SiGe3 [R3m], -1.5% biaxial strain in the (0001) plane
functional: r2SCAN
strain energy E_s: 6.236 meV per atom
average of the two in-plane principal stresses (tension taken as positive): -3.105 GPa